crystal	space group	method	density of states within about 0.2 eV of the Fermi level [states/eV per atom]
HfMoTi2N4	Pmm2	optB86b-vdW	0.500